DFT results

Crystal; Space group; Functional; Result
HfZrO4; I41md; r2SCAN meta-GGA; "rms vibrational amplitude of hafnium in the c direction at 298 K 0.052 Å; rms vibrational amplitude of hafnium in a direction perpendicular to c at 298 K 0.063 Å; rms vibrational amplitude of zirconium in the c direction at 298 K 0.054 Å; rms vibrational amplitude of zirconium in a direction perpendicular to c at 298 K 0.067 Å; rms vibrational amplitude of oxygen in the c direction at 298 K 0.067 Å; rms vibrational amplitude of oxygen in a direction perpendicular to c at 298 K 0.079 Å"
wurtzstannite Cu2HgGeS4; -; r2SCAN meta-GGA; "u_rms(Cu) along a at 298 K 0.128 Å; root-mean-square displacement of copper atoms along b at 298 K 0.130 Å; rms vibrational amplitude of copper in the c direction at 298 K 0.123 Å; u_rms(Hg) along a at 298 K 0.148 Å; root-mean-square displacement of mercury atoms along b at 298 K 0.145 Å; rms vibrational amplitude of mercury in the c direction at 298 K 0.130 Å"
trigonal Mg2MnF6; #162; r2SCAN+U; "rms vibrational amplitude of magnesium in the c direction at 298 K 0.094 Å; rms vibrational amplitude of magnesium in a direction perpendicular to c at 298 K 0.077 Å; rms vibrational amplitude of manganese in the c direction at 298 K 0.078 Å; rms vibrational amplitude of manganese in a direction perpendicular to c at 298 K 0.082 Å; rms vibrational amplitude of fluorine in the c direction at 298 K 0.101 Å; rms vibrational amplitude of fluorine in a direction perpendicular to c at 298 K 0.094 Å"
tetragonal BaIn2Te4; #125; r2SCAN+rVV10; "rms vibrational amplitude of barium in the c direction at 298 K 0.158 Å; rms vibrational amplitude of barium in a direction perpendicular to c at 298 K 0.124 Å; rms vibrational amplitude of indium in the c direction at 298 K 0.104 Å; rms vibrational amplitude of indium in a direction perpendicular to c at 298 K 0.138 Å; rms vibrational amplitude of tellurium in the c direction at 298 K 0.124 Å; rms vibrational amplitude of tellurium in a direction perpendicular to c at 298 K 0.127 Å"
monoclinic NiTi4S8; #12; r2SCAN meta-GGA; "u_rms(Ni) along a at 298 K 0.088 Å; root-mean-square displacement of nickel atoms along b at 298 K 0.096 Å; rms vibrational amplitude of nickel in the c direction at 298 K 0.096 Å; u_rms(Ti) along a at 298 K 0.090 Å; root-mean-square displacement of titanium atoms along b at 298 K 0.086 Å; rms vibrational amplitude of titanium in the c direction at 298 K 0.088 Å"
tetragonal Ba2CaCr2O6; #139; r2SCAN+U; "rms vibrational amplitude of barium in the c direction at 298 K 0.076 Å; rms vibrational amplitude of barium in a direction perpendicular to c at 298 K 0.071 Å; rms vibrational amplitude of calcium in the c direction at 298 K 0.081 Å; rms vibrational amplitude of calcium in a direction perpendicular to c at 298 K 0.075 Å; rms vibrational amplitude of chromium in the c direction at 298 K 0.068 Å; rms vibrational amplitude of chromium in a direction perpendicular to c at 298 K 0.058 Å"
rhombohedral Sr3SF3; #148; r2SCAN meta-GGA; "rms vibrational amplitude of strontium in the c direction at 298 K 0.092 Å; rms vibrational amplitude of strontium in a direction perpendicular to c at 298 K 0.094 Å; rms vibrational amplitude of sulfur in the c direction at 298 K 0.091 Å; rms vibrational amplitude of sulfur in a direction perpendicular to c at 298 K 0.094 Å; rms vibrational amplitude of fluorine in the c direction at 298 K 0.105 Å; rms vibrational amplitude of fluorine in a direction perpendicular to c at 298 K 0.115 Å"
monoclinic iron germanide; -; r2SCAN meta-GGA; "u_rms(Fe) along a at 298 K 0.079 Å; root-mean-square displacement of iron atoms along b at 298 K 0.075 Å; rms vibrational amplitude of iron in the c direction at 298 K 0.070 Å; u_rms(Ge) along a at 298 K 0.083 Å; root-mean-square displacement of germanium atoms along b at 298 K 0.086 Å; rms vibrational amplitude of germanium in the c direction at 298 K 0.081 Å"